{"formula": "δ-GaSe", "sg": "P63mc", "xc": "PBEsol+D3(BJ)", "volume of the conventional unit cell (16 atoms) [Å³]": 371.1, "volume per atom [Å³]": 23.19}
{"formula": "Cs2PbO2", "sg": "#2", "xc": "DFT (r2SCAN)", "volume of the conventional unit cell (Z = 4) [Å³]": 579.0}
{"formula": "Ba3Mg3Sb2AsH3", "sg": "#146", "xc": "DFT (r2SCAN)", "volume of the conventional unit cell (hexagonal axes) [Å³]": 892.0, "number of formula units Z": 3, "volume per atom [Å³]": 24.78}
{"formula": "PdSe2Br6", "sg": "P-1", "xc": "HSEsol", "volume of the conventional unit cell [Å³]": 297.8, "number of formula units Z": 1, "volume per atom [Å³]": 33.09}